Calculated properties

formula; space group; functional; average Bader charge of Sr [e]; average Bader charge of Pd [e]; average Bader charge of In [e]; average Bader charge of Sb [e]
Sr2Pd6InSb; C2/m; r²SCAN; 1.46; -0.57; 0.36; 0.11